Calculated properties

TPSS run on tetragonal CdSO4 (I-4) finished: unit cell volume = 228.4 Å³, number of formula units Z = 2
LDA run on rhombohedral In2TeSe (R3m) finished: volume of the unit cell (hexagonal axes) = 364.8 Å³, number of formula units Z = 3, volume per atom = 30.40 Å³
rVV10 run on cubic SiF4 (I-43m) (remark: doubtful: two programs disagree under rVV10) finished: unit cell volume (Z = 2) = 152.1 Å³, volume per atom = 15.21 Å³
r2SCAN run on tetragonal BaMg2Sb2 (I4/mmm) finished: unit-cell volume (10 atoms) = 309.7 Å³, volume per atom = 30.97 Å³